N on O's site in Al2SiO5 (Pnnm) (site 4g at 0.42 0.64 0, in the growth that favours it most) was studied in r2SCAN with HSE06 band edges (remark: further charges may be stable), where its defect formation energy of the +3 charge state for EF at the valence band edge equals 1.03 eV, its defect formation energy of the +1 charge state for EF at the valence band edge equals 1.50 eV, its defect formation energy of the 0 charge state for EF at the valence band edge equals 2.46 eV and its defect formation energy of the -1 charge state for EF at the valence band edge equals 5.27 eV.
Within r2SCAN, TaSbO4 (Pc) is found to have a n(Ta 5d) per atom summed over filled states of 2.3, a normalized first moment of the occupied Ta 5d projected density of states about the VBM of -4.90 eV, a n(Sb 5s) per atom summed over filled states of 1.6, a normalized first moment of the occupied Sb 5s projected density of states about the VBM of -6.06 eV, a n(Sb 5p) per atom summed over filled states of 1.4 and a normalized first moment of the occupied Sb 5p projected density of states about the VBM of -4.55 eV.
CaAg2TiS4 (I-42m) was studied in r2SCAN (remark: signs depend on the cell's orientation), where its electro-optical coefficient r41 equals 6.24 pm/V and its electro-optical coefficient r63 equals 5.71 pm/V.
Within r2SCAN, HgZn3S4 (P-43m) is found to have a K0 of 73 GPa.
PTeSe3 (P21/c) was studied in r2SCAN+rVV10, where its me* equals 1.00 m₀.
Within AK13, Na2In2Se3Te (C2) is found to have an orientationally averaged effective hole mass (harmonic average) of 1.073 m₀.
Pb2SnSe3 (P-3m1) was studied in PET-OMAD-S (machine-learned potential) (remark: without LO-TO splitting), where its maximum zone-center phonon frequency (no LO-TO splitting) equals 142 cm⁻¹.
Hf2Zr2As (P-3m1) was studied in r2SCAN, where its DOS near EF (about ±0.2 eV) equals 0.781 states/eV per atom.